{"compound": "Hf1 S1 Te1", "space_group": "P-3m1", "method": "PBEsol with the coupling to phonons", "remark": "relaxed again to a volume 9% smaller than its try's", "linear specific heat coefficient [mJ/(mol K²)]": 3.31}
{"compound": "Al1 Pd1 Pr1", "space_group": "P-62m", "method": "PBEsol with the coupling to phonons", "linear specific heat coefficient [mJ/(mol K²)]": 6.92}
{"compound": "CrB-type SrSi", "space_group": "Cmcm", "method": "PBEsol with the coupling to phonons", "linear specific heat coefficient [mJ/(mol K²)]": 2.08}